{"formula": "Ba2PbTiO6", "sg": "Amm2", "xc": "r2SCANh", "conventional cell volume (20 atoms) [Å³]": 288.6}
{"formula": "Ca2(O2)F2", "sg": "C2/m", "xc": "r2SCAN", "conventional cell volume [Å³]": 154.6, "number of formula units Z": 2}